compound	space group	functional	resistivity ρ at 300 K [micro-ohm cm]
EuNi$_2$Si$_2$	I4/mmm	DFT (PBEsol)	22.0